Computed values

| Compound | Symmetry | experiment | Theory | S_vib at 50 K [J/(mol K)] | S_vib at 100 K [J/(mol K)] | S_vib at 200 K [J/(mol K)] | S_vib at 298 K [J/(mol K)] | S_vib at 600 K [J/(mol K)] | S_vib at 1000 K [J/(mol K)] |
|---|---|---|---|---|---|---|---|---|---|
| wurtzite-stannite Cu2ZnGeS4 | Pmn2_1 | - | r²SCAN | 24.8 | 76.8 | 169.6 | 237.6 | 369.6 | 469.6 |
| BaSrTiO4 | I4mm | BaSrTiO4 (phase not stated): standard entropy 191.6 J/(mol K) | r²SCAN | 13.3 | 47.6 | 115.5 | 169.4 | 280.0 | 366.1 |
| CoPdPt2O6 | Cmmm | - | r2SCAN+U | 10 | 42 | 112 | 176 | 321 | 441 |
| SrCaAgBi | F-43m | - | r2SCAN+rVV10 | 43.6 | 94.8 | 158.4 | 197.2 | 266.0 | 316.8 |
| GeAsTe3 | P21/m | - | r2SCAN+rVV10 | 42.0 | 102.0 | 179.5 | 228.0 | 314.0 | 377.5 |
| MnRh2S4 | Fd-3m | - | r²SCAN | 9.8 | 40.6 | 112.7 | 170.1 | 284.2 | 371.7 |
| NaGdSe2 | R-3m | - | r2SCAN+rVV10 | 18.0 | 57.6 | 116.4 | 154.4 | 222.8 | 273.6 |
| Mn2Fe(CN)6 | P-31m | - | r²SCAN | 16 | 66 | 174 | 267 | 466 | 633 |
| CuCdCl4·4H2O | P-1 | - | r2SCAN+rVV10 | 45 | 122 | 257 | 360 | 574 | 754 |
| LaPt2B | P6_222 | - | r²SCAN | 25.2 | 62.8 | 113.6 | 147.6 | 212.8 | 262.4 |
| ordered ZnTe0.25Se0.75 | P-43m | - | r2SCAN+rVV10 | 10.4 | 28.2 | 56.0 | 74.4 | 108.4 | 133.6 |
| CaAgVO4 | Pnma | - | r²SCAN | 21.7 | 58.1 | 123.2 | 173.6 | 279.3 | 364.0 |